First-principles data

r2SCAN run on BaCaGa4O8 (P-31m, #162) finished: O 2p PDOS per atom integrated over occupied states = 5.1, O 2p-band center vs. VBM (occupied states) = -1.92 eV
r2SCAN run on Sc2TiAl (I4/mmm, #139) finished: calculated band gap = 0.00 eV
r2SCAN with spin–orbit coupling run on Ba8HfTi7O24 (I4mm), holes finished: peak thermoelectric power factor per relaxation time at 300 K = 13 ×10¹⁰ W/(m K² s), peak thermoelectric power factor per relaxation time at 600 K = 25 ×10¹⁰ W/(m K² s), peak thermoelectric power factor per relaxation time at 900 K = 33 ×10¹⁰ W/(m K² s)
r2SCAN run on BaCa2(CO3)2F2 (Cmcm) finished: size of the Ca NMR quadrupolar coupling CQ = 1.63 MHz, position of the highest-frequency peak in the calcium NQR spectrum = 0.340 MHz, electric field gradient Vzz at C = 3.09 ×10²¹ V/m², EFG asymmetry parameter η at the C site = 0.07, electric field gradient Vzz at F = 1.00 ×10²¹ V/m², EFG asymmetry parameter η at the F site = 0.43